Calculated properties

Formula; Symmetry; Theory; Theoretical band gap [eV]
YHfF7; P21; G0W0 with spin-orbit coupling; 11.6